Simulation summary

- Zn<sub>2</sub>Pt<sub>6</sub>N (Fm-3m, no. 225): DFT-PBEsol unit cell volume (Z = 4) 509.9 Å³
- EuNa<sub>3</sub>Cl<sub>6</sub> (R-3, no. 148): DFT (r2SCAN) unit cell volume (hexagonal axes, Z = 3) 820.2 Å³, volume per atom 27.34 Å³
- Pt<sub>6</sub>NbTa<sub>2</sub>Mg<sub>3</sub> (Cmmm, no. 65): MS-PBEl unit cell volume (Z = 2) 377.2 Å³
- CuMoNbTi (F-43m, no. 216): AM05 unit cell volume 243.3 Å³, number of formula units Z 4